Simulation summary

HSE06+D3 run on Hf3O3N2 in #63 finished: volume of the unit cell = 439.0 Å³, number of atoms in the cell = 32
PBEsol run on WGeSi in I4mm finished: cell volume V (6 atoms) = 84.73 Å³
r2SCAN run on PrRe2B2 in #70 finished: cell volume = 622.8 Å³, number of formula units Z = 8
r2SCAN run on W3Mo in #10 finished: unit cell volume (4 atoms) = 63.39 Å³
r2SCAN run on Zr8Rh in #139 finished: cell volume (18 atoms) = 389.0 Å³
r2SCAN run on Li3Be2O2F3 in #164 finished: cell volume V = 148.4 Å³, number of atoms in the cell = 20
SevenNet-0 (machine-learned potential) run on SnGe2S3 in #139 finished: unit cell volume (12 atoms) = 270.3 Å³
PET-OMat-S (machine-learned potential) run on Ni2AuIn in #123 finished: unit-cell volume = 59.12 Å³, number of formula units Z = 1